- C$_{10}$H$_{14}$ClMnN$_5$O$_5$ in #2: r2SCAN+rVV10 energy above hull 310 meV/atom, cohesive energy 4.58 eV/atom, density 1.82 g/cm³